Computed values

crystal  symmetry  theory  phonon frequency ω of the mode with the highest Raman intensity [1/cm]  area fraction of the most intense Raman line in per cent  scattering efficiency per unit path length and solid angle of the strongest Raman peak [×10⁻⁹ per cm per sr]  total Raman efficiency S_tot [×10⁻⁹ per cm per sr]  mean optical dielectric constant
B2K3Nb3O12  P31m, #157  r²SCAN  585  22  660  3000  4.08